## AlAs
HSEsol results
calculated band gap: 1.99 eV
experiment: band gap 2.23 eV (zincblende, 0 K)

## NiAs-type MgSe [P63/mmc], +0.75% biaxial strain in the (0001) plane
HSE12 results
calculated band gap: 3.70 eV
experiment: unstrained MgSe (zinc blende, F-43m): band gap 4.05 eV (300 K)